First-principles data

| formula | symmetry | system | method | result |
|---|---|---|---|---|
| LiCaP3O9 | P-1 | neutral vacant Li site, Li-rich conditions | r2SCAN | unrelaxed defect formation energy 6.82 eV; total magnetic moment change ΔM 1 μ_B |
| Pd5Co2SiGe3 | P3m1 | using the Ni5Co2SiGe3 cell parameters | r2SCAN | density of states within about 0.4 eV of the Fermi energy 0.412 states/eV per atom |
| MnSiO3 | P21/c | - | vdW-DF-cx | C33 232 GPa; C44 53.0 GPa; C66 41.3 GPa |
| Y2GeCl2 | R-3m | - | SevenNet-0+D3(BJ) (machine-learned potential) | C44 13.05 GPa; Poisson's ratio (Voigt–Reuss–Hill average) 0.375 |
| Sr2MgBiSb | Cmc21 | Al on Mg's site | HSE06 | (+/0) charge transition level above the VBM 1.16 eV; donor ionization energy (+/0) 0.02 eV |
| Mg3AgAu12 | P4/mmm | - | r2SCAN | Ag 4d orbital occupancy per atom 9.9; silver 4d band centre (filled states only, Fermi level at zero) -4.58 eV; Au 5d orbital occupancy per atom 9.8; gold 5d band centre (filled states only, Fermi level at zero) -4.70 eV |
| Rb2CoI4 | P2_1/m | - | r²SCAN+U+rVV10 | mean Bader basin volume V_Bader of Rb 30.3 Å3; mean Bader basin volume V_Bader of Co 15.2 Å3; mean Bader basin volume V_Bader of I 54.3 Å3 |
| Ti2MoRh | Pm-3m | - | rSCAN | density of states within about 0.4 eV of the Fermi energy 0.728 states/eV per atom |